Within r²SCAN with HSE06 band edges, a vacancy on the F sublattice (V_F) in Ba2BN2F (#62) (in the growth that favours it most) is found to have a defect formation energy of the +1 charge state for E_F at the valence band edge of -1.94 eV, a defect formation energy of the 0 charge state for E_F at the valence band edge of 0.32 eV and a defect formation energy of the -1 charge state for E_F at the valence band edge of 3.92 eV.
Within r²SCAN with HSE06 band edges, a native O interstitial (O_i) in Ba4Ti3O10 (barium titanium oxide) (#42) (in the growth that favours it most) is found to have a defect formation energy of the +1 charge state for E_F at the valence band edge of 1.97 eV, a defect formation energy of the 0 charge state for E_F at the valence band edge of 2.01 eV and a defect formation energy of the -1 charge state for E_F at the valence band edge of 4.47 eV.
An interstitial H atom (H_i) in AgMg2GaS4 (silver magnesium gallium sulfide) (#121) (in the growth that favours it most) was studied in r²SCAN with HSE06 band edges, where its defect formation energy of the +1 charge state for E_F at the valence band edge equals -0.08 eV, its defect formation energy of the 0 charge state for E_F at the valence band edge equals 2.44 eV and its defect formation energy of the -1 charge state for E_F at the valence band edge equals 4.25 eV.
Within r²SCAN with HSE06 band edges, S-site F (F_S) in LaAg3P2S8 (#15) (site 8f at 0.14 0.25 0.31, in the growth that favours it most) is found to have a defect formation energy of the +1 charge state for E_F at the valence band edge of 0.17 eV and a defect formation energy of the -1 charge state for E_F at the valence band edge of 3.03 eV.
Interstitial O in YBiO3 (Pnma) (in the growth that favours it most) was studied in r²SCAN with HSE06 band edges (remark: further charges may be stable), where its defect formation energy of the 0 charge state for E_F at the valence band edge equals 2.00 eV and its defect formation energy of the -2 charge state for E_F at the valence band edge equals 3.71 eV.
Within r²SCAN+rVV10 with HSE06 band edges, W on the S site (W_S) in 3R-tungsten(IV) sulfide (site 3a at 0 0 0.42, in the growth that favours it most) (remark: further charges may be stable) is found to have a defect formation energy of the +2 charge state for E_F at the valence band edge of 4.91 eV, a defect formation energy of the +1 charge state for E_F at the valence band edge of 4.48 eV, a defect formation energy of the 0 charge state for E_F at the valence band edge of 5.05 eV and a defect formation energy of the -1 charge state for E_F at the valence band edge of 6.50 eV.
Within r²SCAN with HSE06 band edges, C on Si's site in Ru2Si3 (Pbcn) (site 8d at 0.13 0.4 0.4, in the growth that favours it most) is found to have a defect formation energy of the +2 charge state for E_F at the valence band edge of 4.17 eV, a defect formation energy of the +1 charge state for E_F at the valence band edge of 3.46 eV, a defect formation energy of the 0 charge state for E_F at the valence band edge of 3.35 eV, a defect formation energy of the -1 charge state for E_F at the valence band edge of 4.80 eV, a defect formation energy of the -2 charge state for E_F at the valence band edge of 5.69 eV and a defect formation energy of the -3 charge state for E_F at the valence band edge of 6.76 eV.
Within r²SCAN with HSE06 band edges, N on S's site in Ag2BeSiS4 (I-4) (in the growth that favours it most) (remark: further charges may be stable) is found to have a defect formation energy of the 0 charge state for E_F at the valence band edge of 2.74 eV and a defect formation energy of the -1 charge state for E_F at the valence band edge of 3.36 eV.
S on the Hg site (S_Hg) in HgCd3S4 (mercury cadmium sulfide) (#215) (in the growth that favours it most) was studied in r²SCAN+rVV10 with HSE06 band edges, where its defect formation energy of the +3 charge state for E_F at the valence band edge equals 1.58 eV, its defect formation energy of the +2 charge state for E_F at the valence band edge equals 1.29 eV, its defect formation energy of the +1 charge state for E_F at the valence band edge equals 1.44 eV, its defect formation energy of the 0 charge state for E_F at the valence band edge equals 2.06 eV, its defect formation energy of the -1 charge state for E_F at the valence band edge equals 3.59 eV and its defect formation energy of the -2 charge state for E_F at the valence band edge equals 5.16 eV.
An interstitial H atom (H_i) in Ag2BeSnSe4 (silver beryllium tin selenide) (#82) (in the growth that favours it most) was studied in r²SCAN+rVV10 with HSE06 band edges (remark: further charges may be stable), where its defect formation energy of the +1 charge state for E_F at the valence band edge equals 0.74 eV and its defect formation energy of the -1 charge state for E_F at the valence band edge equals 3.05 eV.
Within r²SCAN with HSE06 band edges, Mg on Cu's site in Ag2CuAsO4 (P1) (in the growth that favours it most) (remark: further charges may be stable) is found to have a defect formation energy of the 0 charge state for E_F at the valence band edge of 1.00 eV.
Within r²SCAN+rVV10 with HSE06 band edges, Te-site N (N_Te) in Sr3Te2S (#139) (in the growth that favours it most) is found to have a defect formation energy of the +2 charge state for E_F at the valence band edge of 2.83 eV, a defect formation energy of the 0 charge state for E_F at the valence band edge of 1.84 eV and a defect formation energy of the -1 charge state for E_F at the valence band edge of 2.92 eV.